Computed values

MgK2Te2 (Ibam); r2SCAN+rVV10; volume of the unit cell: 738.6 Å³; number of atoms in the cell: 20; volume per atom: 36.93 Å³
In3V4Ta2C3 (C2/c); r²SCAN; volume of the unit cell (Z = 4): 677.8 Å³; volume per atom: 14.12 Å³
Co6Fe2ErAs5 (Pmmn); PBE; volume of the unit cell (Z = 2): 386.1 Å³
Ga4Mg (I4/m); PBE; volume of the unit cell (10 atoms): 189.7 Å³; volume per atom: 18.97 Å³
GeC2O4 (C2/c); rev-vdW-DF2; volume of the unit cell: 366.9 Å³; number of formula units Z: 4
CdAuAgSiS4 (I-4); GAM; volume of the unit cell: 378.1 Å³; number of atoms in the cell: 16
Mg3Au2Zn (P4/mmm); BLYP; volume of the unit cell: 113.6 Å³; number of atoms in the cell: 6; volume per atom: 18.93 Å³
Sn2Ge2S3Se (Cm); r²SCAN (remark: doubtful: it relaxed to a cell whose proportions differ from the given one's by over 8%); volume of the unit cell: 389.2 Å³; number of formula units Z: 2
BaPb5S6 (C2/m); r2SCAN+rVV10; volume of the unit cell: 654.7 Å³; number of atoms in the cell: 24; volume per atom: 27.28 Å³
ZrHfN2 (P-6m2); PBEsol; volume of the unit cell: 46.27 Å³; number of formula units Z: 1; volume per atom: 11.57 Å³
Cu2HfP2 (P-3m1); optB88-vdW; volume of the unit cell (5 atoms): 77.67 Å³; volume per atom: 15.53 Å³
Bi8TeSe3S2 (Pm); rev-vdW-DF2; volume of the unit cell: 428.0 Å³; number of formula units Z: 1
Ir3MoSc4 (I4/mmm); rev-vdW-DF2; volume of the unit cell: 268.2 Å³; number of atoms in the cell: 16; volume per atom: 16.76 Å³
PdAg3PtNb (Pm); r²SCAN; volume of the unit cell: 98.75 Å³; number of formula units Z: 1
Bi4Te2S (R-3m); optB86b-vdW; volume of the unit cell (hexagonal axes): 682.3 Å³; number of atoms in the cell: 21; volume per atom: 32.49 Å³
Rb2LiInF6 (Fm-3m); PBEsol; volume of the unit cell (40 atoms): 589.8 Å³
Au2LaSi2 (I4/mmm); PBE; volume of the unit cell (Z = 2): 197.9 Å³
Al4P3As (R3m); PBE; volume of the unit cell (hexagonal axes, 24 atoms): 515.9 Å³
PdGe3 (Pmmn); PBEsol; volume of the unit cell (Z = 2): 137.6 Å³
TaMgSb (P4/nmm); PET-OMAD-S (machine-learned potential); volume of the unit cell (Z = 2): 124.1 Å³; volume per atom: 20.68 Å³
HfSnSe4 (P-3m1); HSE06+D3; volume of the unit cell (Z = 1): 145.3 Å³
Na2Cs2SeTe (P4mm); PBEsol; volume of the unit cell: 214.9 Å³; number of formula units Z: 1
TiNb5C4 (C2/m); r²SCAN; volume of the unit cell: 257.2 Å³; number of formula units Z: 2
Fe4MnTa3Sb4 (P-43m); r²SCAN; volume of the unit cell (Z = 1): 207.2 Å³; volume per atom: 17.27 Å³